DFT results

1. ZrSnS3 (space group Pnma), sulfur-site nitrogen (NS), 4c site (0.01, 0.25, 0.89), most favorable growth conditions for this defect: r²SCAN+rVV10 with HSE06 band edges midgap formation energy 0.88 eV
2. SiSe2 (space group P21/c), selenium-site arsenic (AsSe), 4e site, x = 0.42, y = 0.17, z = 0.4, in the growth limit that most favours the defect: r²SCAN+rVV10 with HSE06 band edges midgap formation energy 1.05 eV